Computed values

Within r2SCAN, FeBON (P4/nmm) is found to have a real relative permittivity (n² − k²) at 633 nm of 1.3 and an imaginary part of the relative permittivity at 633 nm of 7.2.

Ga2GeO5 (Cmcm) (at 300 K) was studied in r2SCAN, where its phononic part of the thermal conductivity for heat flow along the crystallographic a axis equals 3.9 W/m·K, its lattice thermal conductivity κl in the b direction equals 4.3 W/m·K and its phonon thermal conductivity parallel to c equals 4.9 W/m·K.

Sr3SnBr4F4 (P4mm) was studied in r2SCAN, where its ΔE(VB1–VB2) equals 0.83 eV.

the V-W-Ru compound V₅WRu₂ (I4/mmm) was studied in r2SCAN, where its intensity reflection coefficient at 450 nm equals 59 %, its intensity reflection coefficient at 550 nm equals 59 %, its intensity reflection coefficient at 633 nm equals 56 % and its intensity reflection coefficient at 650 nm equals 56 %.

Fr5CuO2Po (P4/mmm) was studied in r2SCAN, where its lowest zone-center optical phonon frequency (negative if imaginary) equals 26.44 cm^-1.

Within r2SCAN, BaHBrCl (Pm) (+1% biaxial strain in the (001) plane, other dimensions held) is found to have an average nearest-neighbor distance of 2.528 Å, a shortest Ba nearest-neighbour distance of 3.264 Å and a distance from barium to the furthest atom in its first coordination sphere of 4.068 Å.

Within r2SCAN+rVV10, CsAgNpS3 (Cmcm) is found to have a formation enthalpy of -1.47 eV atom⁻¹.

S on O's site in beta-Ga2O3 (C2/m) (site 4i at 0.16 0 0.61) was studied in DD-RSH-CAM (remark: further charges may be stable), where its (2+/0) defect level above the top of the valence band equals 2.64 eV and its (2+/0) defect level below the bottom of the conduction band equals 3.09 eV.

Within r2SCAN with HSE06 band edges, a Ga-on-Be substitution in α-BeO is found to have a free-to-bound emission linewidth at 300 K (hole capture in charge state -1) of 0.95 eV.

Sr₂InReN₄ (strontium indium rhenium nitride) (P1̄) was studied in HSE06, where its computed min. direct gap equals 2.39 eV, its bandgap calculated with spin–orbit coupling (SOC) equals 2.08 eV and its computed SOC-corrected minimum direct gap equals 2.37 eV.

Within PET-OMat-S (machine-learned potential), a Co-on-Fe substitution (site 1 of 3) in Fe₅Ge₃ (iron germanide) (C2/c) (1-in-20 replacement) is found to have a substitutional energy of -0.12 eV.

CrFe₂GaC (chromium iron gallium carbide) (P4/mmm) was studied in HISS, where its density of states N(E) averaged over approximately EF ± 0.4 eV equals 0.271 states/eV per atom, its degree of spin polarisation around EF equals -1.63 % and its maximum local spin moment equals 2.926 μB.

Within r2SCAN, CuGaSi₂P₄ (110) (I4̄) (remark: may be polar) is found to have a surface formation energy of 1.06 J m⁻².

MnGaSn (I4/mmm) was studied in r2SCAN, where its n(Sn 5s) per atom summed over filled states equals 1.4, its centre of gravity of the occupied Sn 5s states with respect to the Fermi energy equals -7.34 eV, its n(Sn 5p) per atom summed over filled states equals 2.6 and its centre of gravity of the occupied Sn 5p states with respect to the Fermi energy equals -3.36 eV.

Li2WO3(TeO3) (P21/c) was studied in HSE06+D3, where its computed band-gap energy equals 4.82 eV.

Ag₂W₂O₇ (silver tungsten oxide) (Fd3̄m) was studied in HSE06, where its computed band-gap energy equals 0.31 eV.

Within r2SCAN+rVV10, SrSn(010) (Cmcm)/Ti₂AlC(0001) (P6₃/mmc) is found to have a work of separation of 1.72 J m⁻², a shortest interatomic distance across the interface of 2.97 Å and a work function difference (SrSn minus Ti₂AlC) of -2.66 eV.

the Y-Ru-Ir-In compound Y₂RuIrIn (Imm2) was studied in r2SCAN, where its resistivity temperature coefficient α at 300 K equals 0.35 % per K, its volume resistivity at 77 K equals 8.1 μΩ cm, its electrical resistivity ρ at 300 K of a 8 nm wire oriented along the most favourable of the three axes equals 61 μΩ cm, its 300 K current-weighted mean free path of conduction electrons equals 5.7 nm, its Drude lifetime τD at T = 300 K equals 10 fs and its electronic thermal conductivity κe at 300 K estimated using the Wiedemann-Franz law equals 17 W/m·K.

Within PBEsol, the Hf-Nb-Zn compound HfNb₃Zn₄ (I4/mmm) is found to have a density of states N(E) averaged over approximately EF ± 0.2 eV of 0.594 states/eV per atom, an arithmetic mean of the Voigt and Reuss shear moduli of 62.66 GPa, an aggregate Young's modulus Y (VRH) of 164.8 GPa, an elastic stiffness c11 of 207.3 GPa, an elastic stiffness c12 of 130.7 GPa and an elastic stiffness c13 of 115.4 GPa.

Within r2SCAN+rVV10 with HSE06 band edges, a ScAl₃(111) (Pm3̄m) contact to HfSe₂(0001) (P3̄m1) (remark: this method failed a lab check: a barrier's change between two metals on one substrate) is found to have an Ec − EF at the interface of 0.177 eV and an EF − Ev at the interface of 0.822 eV.

Rb₂PdF₆ (rubidium palladium fluoride) (P6₃mc) was studied in r2SCAN, where its rate of change of the band gap with pressure equals -2.6 meV/GPa, its computed bandgap volume deformation potential αV equals 0.06 eV, its computed rate of change of the minimum vertical gap with the natural logarithm of volume equals 0.02 eV and its bulk modulus under hydrostatic loading equals 24.7 GPa.

F on Te's site in ScSiTe3 (P-31m) (in the growth that favours it most) was studied in r2SCAN+rVV10 with HSE06 band edges, where its defect formation energy E^f for a mid-gap Fermi level equals 1.55 eV.

the Fe-Rh-Ga compound Fe₃Rh₁₂Ga (P4/mmm) was studied in r2SCAN, where its n(Fe 3d) per atom summed over filled states equals 6.4, its centre of gravity of the occupied Fe 3d states with respect to the Fermi energy equals -3.65 eV, its n(Rh 4d) per atom summed over filled states equals 8.3, its centre of gravity of the occupied Rh 4d states with respect to the Fermi energy equals -2.82 eV, its n(Ga 4s) per atom summed over filled states equals 1.1 and its centre of gravity of the occupied Ga 4s states with respect to the Fermi energy equals -7.33 eV.

ZrMnSb (zirconium manganese antimonide) (Pnma) was studied in r2SCAN + SOC, where its orbital moment μL of Zr for b-axis magnetisation equals -0.001 μB.

Within r2SCAN+U, CaGeVO₅ (C2/c) is found to have an E(VB) − E(VB−1) in the spin channel of the valence-band maximum of 0.00 eV.

Within r2SCAN, the Sc-Nb-Fe compound ScNbFe₄ (F4̄3m) is found to have an unscreened Drude plasma energy of 3.74 eV, a lowest plasmon energy of 9.47 eV, a −ε1/ε2 at 633 nm of 0.05, an absorptance averaged over the solar spectrum in the opaque limit of 40 %, a T_vis of a 10 nm film of 17 % and an average interband ε₂ between 800 and 2500 nm of 35.

Within r2SCAN+rVV10, Hg₄CdTe₅ (mercury cadmium telluride) (P3m1) is found to have a mean atomic volume of 34.8 A^3/atom.

the Mo-Cu compound Mo₃Cu (Pm3̄n) was studied in MACE-MPA-0 (machine-learned potential), where its lowest zone-center optical phonon frequency (negative if imaginary) equals 107.7 cm^-1.

Within r2SCAN, Rh3InSnS2 (R-3m) is found to have a n(Sn 5s) per atom summed over filled states of 1.5, an occupied Sn 5s band centre relative to the VBM of -7.38 eV, a n(Sn 5p) per atom summed over filled states of 2.2, an occupied Sn 5p band centre relative to the VBM of -3.78 eV, a n(S 3p) per atom summed over filled states of 4.4 and an occupied S 3p band centre relative to the VBM of -4.51 eV.

Within a dielectric-dependent hybrid + SOC, a KNb₀.₂₅Ta₀.₇₅O₃/Bi₀.₅Y₀.₅ScO₃ heterostructure, (001) orientation, at the in-plane lattice constant of SrHf₀.₅Sn₀.₅O₃ (remark: this method failed a lab check: barrier for electrons) is found to have a conduction band lineup (Bi0.5Y0.5ScO3 measured from KNb0.25Ta0.75O3) of 1.334 eV.

the Mg-Y-Au-Zn compound Mg₂Y₃Au₃Zn (Amm2) was studied in PET-OMat-S (machine-learned potential), where its bulk elastic modulus equals 70 GPa.

Within r2SCAN, Zr₅Sb (zirconium antimonide) (Cmmm) is found to have a real relative permittivity (n² − k²) at 633 nm of 0.82 and an imaginary part of the relative permittivity at 633 nm of 18.